Calculated properties

Task: estimate the GGA-PBEsol result for WTaSi (space group P3m1).
Answer: cell volume 48.79 Å³ and number of atoms in the cell 3

Task: estimate the GGA-PBEsol result for wurtzite GaP (space group P6<sub>3</sub>mc).
Answer: volume of the unit cell 80.25 Å³ and number of atoms in the cell 4

Task: estimate the SevenNet-l3i5 (machine-learned potential) result for Cu<sub>6</sub>TeSe<sub>6</sub> (space group R-3m).
Answer: cell volume (hexagonal axes, Z = 3) 840.5 Å³

Task: estimate the r²SCAN result for SnIn<sub>2</sub>GeO<sub>7</sub> (space group Cm).
Answer: cell volume 304.7 Å³, number of atoms in the cell 22 and volume per atom 13.85 Å³